{"formula": "BaAu2O4", "sg": "I41/a", "case": "at 300 K", "xc": "DFT (r2SCAN)", "heat-carrier mean free path (median) [nm]": 85, "median group velocity vg of the heat carriers [km s⁻¹]": 2.1, "median phonon lifetime (heat-carrying modes) [ps]": 34}
{"formula": "YPd2Sb", "sg": "Fm-3m", "case": "Pd 3d core level, reference: palladium, in space group 225", "xc": "DFT (r2SCAN)", "Fermi-level-referenced binding energy (BE) [eV]": 336.40, "BE shift [eV]": 1.32, "initial-state contribution to the core-level shift [eV]": 0.46, "BE shift due to core-hole screening [eV]": 0.86}
{"formula": "Zr₂BaS₄", "sg": "Cmcm", "xc": "DFT (r2SCAN)", "average interband ε₂ between 800 and 2500 nm": 8.2}
{"formula": "In₂PtGeO₆", "sg": "R3", "case": "+3.6% [0001] uniaxial strain, lateral dimensions fixed", "xc": "DFT-PBEsol", "energy relative to the unstrained structure [meV/atom]": 8.022, "uniaxial stress (tension positive) [GPa]": 6.452}
{"formula": "BiInCs₂", "sg": "I4₁cd", "xc": "r2SCAN+rVV10", "D_calc [g/cm³]": 5.28, "energy above the lowest-energy combination of other phases [meV/atom]": 81, "atomisation energy per atom [eV per atom]": 2.12}
{"formula": "TlEu(SO4)2", "sg": "P2/c", "xc": "DFT (r2SCAN)", "VB effective density of states at 300 K [per cm³]": 8e+20, "energy offset ΔE to the next same-spin valence band [eV]": 0.00, "magnitude of the VBM offset between spin channels [eV]": 0.18}
{"formula": "AuGaS2", "sg": "R-3m", "case": "at 300 K", "xc": "DFT (r2SCAN)", "phonon thermal conductivity (κph) [W m⁻¹ K⁻¹]": 7.5, "phonon thermal conductivity of the isotopically pure crystal [W m⁻¹ K⁻¹]": 7.6, "κph with boundary scattering for 100 nm grains [W m⁻¹ K⁻¹]": 4.3, "phononic thermal diffusivity [mm²/s]": 4.1, "CV [MJ/(m³ K)]": 1.86, "heat-capacity-weighted relative anharmonic linewidth (% of phonon frequency)": 2.6}
{"formula": "La4CSeS2", "sg": "P2/m", "xc": "MS-PBEl", "V/N [A^3/atom]": 25}
{"formula": "rocksalt tin(II) sulfide", "xc": "hybrid DFT (HSE06)", "remark": "without spin-orbit coupling", "theoretical bandgap [eV]": 0.0, "experimental value": "SnS (phase not stated): band gap = 1.1 eV (indirect, bulk)"}
{"formula": "Li₃NaSiO₄", "sg": "I4₁/a", "case": "Oᵢ", "xc": "r2SCAN with HSE06 band edges", "ZPL energy for electron capture by the 0 charge state [eV]": 3.44}
{"formula": "InSr₂SbO₆", "sg": "P2₁/c", "xc": "DFT (r2SCAN)", "electron effective mass for density of states calculations [mₑ]": 0.38, "CB effective density of states at 300 K [per cm³]": 5.8e+18, "energy distance from the lowest conduction band to the next [eV]": 2.72, "hole eff. mass [mₑ]": 2.4, "hole density-of-states effective mass [mₑ]": 4.0, "VB effective density of states at 300 K [per cm³]": 2e+20}
{"formula": "Be₂GeSiAs₄", "sg": "I4̄", "case": "Hᵢ, growth conditions giving the lowest defect formation energy", "xc": "r2SCAN with HSE06 band edges", "defect formation enthalpy with the Fermi energy at midgap [eV]": 2.03}
{"formula": "WO₃ (tungstic oxide)", "sg": "P4̄2₁m", "xc": "hybrid DFT (HSE06)", "softest optical mode frequency at q = 0 (negative if unstable) [cm^-1]": 26.76}
{"formula": "PtSi₃P₂", "sg": "P1", "case": "evaluated at temperature T = 600 K", "xc": "DFT (r2SCAN)", "κL along a [W m⁻¹ K⁻¹]": 12, "lattice thermal conductivity along the b axis [W m⁻¹ K⁻¹]": 13, "phonon thermal conductivity parallel to c [W m⁻¹ K⁻¹]": 12}
{"formula": "AuAg", "sg": "P21/m", "xc": "EAM (force field)", "K0 [GPa]": 132}
{"formula": "TbS₂ (terbium disulfide)", "sg": "P2₁/c", "case": "holes", "xc": "hybrid DFT (HSE06)", "peak thermoelectric power factor per relaxation time at 300 K [×10¹⁰ W/(m K² s)]": 27, "peak thermoelectric power factor per relaxation time at 600 K [×10¹⁰ W/(m K² s)]": 53, "peak thermoelectric power factor per relaxation time at 900 K [×10¹⁰ W/(m K² s)]": 74}
{"formula": "RbNa3Li12Si4O16", "sg": "I4/m", "xc": "DFT (r2SCAN)", "average vibrational frequency of the rubidium atoms [cm^-1]": 99, "average vibrational frequency of the sodium atoms [cm^-1]": 173, "average vibrational frequency of the lithium atoms [cm^-1]": 436, "average vibrational frequency of the silicon atoms [cm^-1]": 588, "average vibrational frequency of the oxygen atoms [cm^-1]": 461}
{"formula": "HfNiF₆", "sg": "Fm3̄m", "xc": "r2SCAN+U shifted to the HSE06 gap", "absorption threshold for vertical transitions at α = 10 μm⁻¹ [eV]": 7.29, "optical absorption coefficient for vertical transitions at a wavelength of 589 nm [per μm]": 0.00, "η_max of an ideal 0.5 μm thick solar cell (direct transitions only) [%]": 0.0}
{"formula": "Pr₂Li₂Ge₃", "sg": "Cmcm", "case": "neutral v_Pr, Wyckoff 4c, x = 0, y = 0.34, z = 0.25, praseodymium-rich", "xc": "DFT (r2SCAN)", "E_f [eV]": 3.3}
{"formula": "AlGa₃Ta₂", "sg": "C2/m", "xc": "DFT (r2SCAN)", "zz component of the Al electric-field-gradient tensor in its principal axis system [×10²¹ V/m²]": 2.71, "aluminum electric field gradient (EFG) asymmetry parameter": 0.12, "Al quadrupolar coupling constant CQ (absolute value) [MHz]": 9.61, "Al NQR frequency ν_NQR (highest line) [MHz]": 2.87}
{"formula": "SrGa₂O₄ (strontium gallate)", "sg": "P2₁", "case": "Ga_Sr, 2a site at (0.2, 0, 0.04)", "xc": "r2SCAN with HSE06 band edges", "N_unpaired (q = +1)": 0.00, "N_unpaired (q = 0)": 1, "N_unpaired (q = -1)": 0.00}
{"formula": "C₃H₇MnNO₇", "sg": "P2₁2₁2₁", "xc": "hybrid DFT (HSE06)", "maximum absolute site-projected moment within Mn spheres [μ_B]": 4.25}
{"formula": "Na3Ce2CrS6", "sg": "C2/m", "xc": "DFT (r2SCAN)", "theoretical bandgap [eV]": 0.0}
{"formula": "Al₅Pd₂TiHf₂", "sg": "P4/mbm", "xc": "DFT (r2SCAN)", "zz component of the Hf electric-field-gradient tensor in its principal axis system [×10²¹ V/m²]": -20.4, "hafnium electric field gradient (EFG) asymmetry parameter": 0.97, "Hf quadrupolar coupling constant CQ (absolute value) [MHz]": 1660, "Hf NQR frequency ν_NQR (highest line) [MHz]": 320, "zz component of the Ti electric-field-gradient tensor in its principal axis system [×10²¹ V/m²]": 1.08, "titanium electric field gradient (EFG) asymmetry parameter": 0.00}